1. trigonal Hg3TiS2F6 in P-3m1, #164: G₀W₀@r2SCAN fast impact-ionisation onset E_onset (electrons, G0W0) 7.68 eV, one-shot GW band gap adopted for the impact-ionization rate calculation 4.75 eV, G0W0 onset energy for rapid impact ionization by hot holes 6.2 eV, G_0W_0 lifetime τ_e at E − E_CBM = 15 eV 1.07 fs
2. Sc3InS6 in I41/amd: G₀W₀@r2SCAN fast impact-ionisation onset E_onset (electrons, G0W0) 6.7 eV, G0W0 onset energy for rapid impact ionization by hot holes 5.7 eV, G_0W_0 lifetime τ_e at E − E_CBM = 15 eV 0.52 fs, one-shot GW band gap adopted for the impact-ionization rate calculation 2.32 eV